Electrons in Nd4Cu2O7 (C2/m) was studied in r2SCAN + spin-orbit coupling, where its maximum power factor divided by relaxation time at room temperature with a Seebeck coefficient magnitude of at least 100 μV/K equals 3.1 ×10¹⁰ W/(m K² s), its maximum power factor divided by relaxation time at 600 K with a Seebeck coefficient magnitude of at least 100 μV/K equals 8.5 ×10¹⁰ W/(m K² s) and its maximum power factor divided by relaxation time at 900 K with a Seebeck coefficient magnitude of at least 100 μV/K equals 23 ×10¹⁰ W/(m K² s).
Within r2SCAN + spin-orbit coupling, electrons in Y2ScIn3Te6 (C2/m) (remark: The undoped crystal's own electrons and holes change the coefficient by 10 μV/K or more up to 10²⁰ per cm³ at 300 K, up to 10²¹ at 600 K and up to 10²¹ at 900 K, and the second set's often at heavier doping and lower temperature too. Those values hang on the overlap, and on giving electrons and holes the same relaxation time. r2SCAN can close a real gap. HSE06 gives these bands no gap) is found to have a maximum power factor divided by relaxation time at room temperature with a Seebeck coefficient magnitude of at least 100 μV/K of 15 ×10¹⁰ W/(m K² s).